{"formula": "Hf7TiSn4", "sg": "C2/m", "xc": "optB88-vdW", "remark": "doubtful: it includes the strain energy of another functional's geometry", "mixing enthalpy with respect to P63/mmc Ti2Sn and P63/mmc Hf2Sn [meV/atom]": 21.29}